Formula; Space group; Case; Functional; Displacement of surface sulfur atoms away from the middle of the slab [Å]
manganese sulfide (MnS2); Pnnm, #58; (101) slab, outermost layer S, subsurface Mn; r2SCAN meta-GGA; 0.04